formula; symmetry; method; surface energy per unit area [J m⁻²]
(1 3 2)-oriented CdS5Zn4 surface; I-4, No. 82; r2SCAN meta-GGA; 0.5